Computed values

At the r2SCAN level, the yttrium scandium fluoride YScF6 in P-1 shows a magnetic moment per atom of 0.00 Bohr magnetons per atom.
According to r2SCAN+rVV10, the sodium beryllium telluride Na2BeTe2 in Ibam has a magnetic moment per atom of 0.00 Bohr magnetons per atom.
At the r2SCAN level, ZnThSnBr8 in I-4 shows a magnetic moment per atom of 0.00 Bohr magnetons per atom.
At the r2SCAN+rVV10 level, intermetallic Li2RhPb in F-43m shows a magnetic moment per atom of 0.00 Bohr magnetons per atom.
At the r2SCAN+U level, the lithium nickel aluminum oxide Li3Ni4Al3O10 in P2/m shows a magnetic moment per atom of 0.00 Bohr magnetons per atom.
According to PBE, the nickel manganese telluride NiMnTe in F-43m has a magnetic moment per atom of 0.00 Bohr magnetons per atom.
At the r2SCAN level, HfOsB in Pmma shows a magnetic moment per atom of 0.00 Bohr magnetons per atom.
At the r2SCAN+U level, the manganese chloride MnCl2 in P42/mnm shows a magnetic moment per atom of 0.00 Bohr magnetons per atom.
At the r2SCAN level, UTeO6 in R-3 shows a magnetic moment per atom of 0.00 Bohr magnetons per atom.
According to r2SCAN, the lithium zinc germanide Li7Zn5Ge3 in P-43m has a magnetic moment per atom of 0.00 Bohr magnetons per atom.
According to r2SCAN, intermetallic NiPt2Al3 in P-3m1 has a magnetic moment per atom of 0.00 Bohr magnetons per atom.
At the r2SCAN+rVV10 level, the lanthanum hydride La2H5 in P4/mmm shows a magnetic moment per atom of 0.00 Bohr magnetons per atom.
At the r2SCAN+D4 level, NbTeSe in P3m1 shows a magnetic moment per atom of 0.00 Bohr magnetons per atom.
At the PBE level, the cesium nickel sulfide CsNi3S4 in P6/mmm shows a magnetic moment per atom of 0.12 Bohr magnetons per atom.
According to r2SCAN, the platinum copper silicide PtCuSi in F-43m has a magnetic moment per atom of 0.00 Bohr magnetons per atom.
At the PBE level, intermetallic Li2CuAl2 in I41/amd shows a magnetic moment per atom of 0.00 Bohr magnetons per atom.